| Compound | Space group | System | Method | Result |
|---|---|---|---|---|
| Cu2CdTiS2Te2 | Fmm2 | at 2 GPa | DFT (PBEsol) | minimum optical phonon frequency ω_min at the Γ point (imaginary modes negative) 30.11 cm-1 |
| Al2CrO5 | Cmcm | - | r²SCAN+U | abs(C_Q) for Cr 31.0 MHz; max. NQR freq. (Cr) 17.8 MHz |